| Compound | Symmetry | System | Functional | Seebeck coefficient at 900 K and an electron concentration of 10¹⁹ cm⁻³ in the constant relaxation time approximation [μV K⁻¹] | m*_cond (10¹⁹ electrons/cm³, 900 K) [m0] | Electron Fermi-surface complexity factor (carrier density 10¹⁹ cm⁻³, T = 900 K) | Peak thermoelectric power factor (PF) for electrons at 900 K with a constant relaxation time of 10 fs [μW/(cm K²)] | Doping-optimised n-type power factor along the most favourable axis at 900 K for a 10 fs scattering time [μW/(cm K²)] | Peak σS² along the most favorable axis relative to σS² along the least favorable axis at equal n-type doping (900 K) |
|---|---|---|---|---|---|---|---|---|---|
| SnGeTeSe | P21/m | temperature: 900, bands: hse06, doping: 19 | Boltzmann transport at a constant relaxation time (r2SCAN's bands fitted to HSE06's, with spin-orbit coupling) | -420 | 0.28 | 11.2 | 123.2 | 257.5 | 5.1 |